Ca<sub>2</sub>V<sub>2</sub>O<sub>7</sub> (C2/m, monoclinic) was studied in r²SCAN, where its volume equals 15 Å³/atom.